compound & space group & theory & result \\
\hline
orthorhombic CaPtGaSn & Cmc2$_{1}$ & r²SCAN & average Bader charge of Ca 1.39 e; average Bader charge of Pt -1.55 e; average Bader charge of Ga 0.14 e; average Bader charge of Sn 0.02 e \\
tetragonal NdSmO$_{2}$Cl$_{2}$ & P4mm & r²SCAN & average Bader charge of Nd 2.18 e; average Bader charge of Sm 2.18 e; average Bader charge of O -1.38 e; average Bader charge of Cl -0.80 e \\
monoclinic ordered NiSb$_{1.5}$As$_{0.5}$ & Pm & r²SCAN & average Bader charge of Ni -0.20 e; average Bader charge of Sb 0.22 e; average Bader charge of As -0.26 e \\
orthorhombic ScRhGa$_{2}$ & Cmcm & r²SCAN & average Bader charge of Sc 1.60 e; average Bader charge of Rh -1.36 e; average Bader charge of Ga -0.12 e \\
rhombohedral MgIn$_{2}$SnBr$_{6}$ & R3 & r²SCAN+rVV10 & average Bader charge of Mg 1.71 e; average Bader charge of In 0.76 e; average Bader charge of Sn 1.23 e; average Bader charge of Br -0.74 e \\
monoclinic Ag$_{6}$Au$_{5}$ & C2/m & r²SCAN & average Bader charge of Ag 0.18 e; average Bader charge of Au -0.21 e \\
monoclinic K$_{2}$HgSiS$_{4}$ & C2 & r²SCAN+rVV10 & average Bader charge of K 0.83 e; average Bader charge of Hg 0.58 e; average Bader charge of Si 2.67 e; average Bader charge of S -1.22 e \\
orthorhombic LuPt$_{2}$Si & Pnma & r²SCAN & average Bader charge of Lu 1.79 e; average Bader charge of Pt -1.26 e; average Bader charge of Si 0.73 e \\